Calculated properties

When vacancy-mediated La self-diffusion in LaMoO4 in #15 (ion charge: 3, path: the easiest that leads in all three directions) is calculated with r²SCAN+U on a learned potential's paths, the Em (3D) is 2.81 eV.
When Se migration by the vacancy mechanism in orthorhombic Sb2Se3 in Pnma (charge: -2, path: the easiest that leads in all three directions) is calculated with r²SCAN+rVV10 on a learned potential's paths, the Em (3D) is 1.23 eV.
We ran r²SCAN+rVV10 on a learned potential's paths on vacancy-mediated Sr self-diffusion in Bi2OSr4 in #139 (ion charge: 2, path: the easiest that leads in all three directions) and found that its Em (3D) is 1.36 eV.
When migration of the Cu interstitial in AsCuK2 in #63 (ion charge: 1, path: the easiest that leads in all three directions) is calculated with r²SCAN+rVV10 on a learned potential's paths, the Em (3D) is 0.48 eV.
When vacancy-mediated B self-diffusion in B4Fe in #58 (path: the easiest that leads in all three directions) is calculated with r²SCAN on a learned potential's paths, the Em (3D) is 1.41 eV.
We ran r²SCAN on a learned potential's paths on migration of the Ag interstitial in AgCuS in #62 (ion charge: 1, path: the easiest that leads in all three directions) and found that its Em (3D) is 0.67 eV.